compound  space group  theory  result
SrGa2Ge2O8  P2_1/c  DFT-HSE06  cell volume V (Z = 4) 775.8 Å³
CsCl-type ScRu  -  DFT-PBEsol  cell volume V (2 atoms) 31.73 Å³